DFT results

r2SCAN predicts that ordered In0.5Ga0.5S (No. 15) has a mean electronic dielectric constant ε_∞ of 8.332 and an orientationally averaged refractive index in the long-wavelength limit of 2.886. PBEsol predicts that SbGaS3 (No. 161) (remark: doubtful) has a mean electronic dielectric constant ε_∞ of 14.04 and an orientationally averaged refractive index in the long-wavelength limit of 3.747. HLE16 gives Ti2SnS6 (P-3m1) (remark: doubtful) a mean electronic dielectric constant ε_∞ of 12.57 and an orientationally averaged refractive index in the long-wavelength limit of 3.545. AM05 gives ordered KBr0.5Cl0.5 (No. 123) (superlattice with 1/1 periodicity) a mean electronic dielectric constant ε_∞ of 2.399, an orientationally averaged refractive index in the long-wavelength limit of 1.549 and a double refraction (n_e − n_o) of -0.002. PBEsol predicts that Ag2CdSiS4 (Pmn21) (+1.2% biaxial strain in the (010) plane) (remark: doubtful) has a mean electronic dielectric constant ε_∞ of 6.846 and an orientationally averaged refractive index in the long-wavelength limit of 2.616. LDA predicts that Mg5SSe4 (I4/mmm) (+1.5% biaxial strain in the (001) plane) has a mean electronic dielectric constant ε_∞ of 6.534, an orientationally averaged refractive index in the long-wavelength limit of 2.556 and a double refraction (n_e − n_o) of -0.020. PBEsol gives YScV2O8 (No. 82) a mean electronic dielectric constant ε_∞ of 5.636, an orientationally averaged refractive index in the long-wavelength limit of 2.374 and a double refraction (n_e − n_o) of -0.136. SOGGA11 predicts that Cu6AsN (Fm-3m) (remark: doubtful) has a mean electronic dielectric constant ε_∞ of 12.04 and an orientationally averaged refractive index in the long-wavelength limit of 3.470.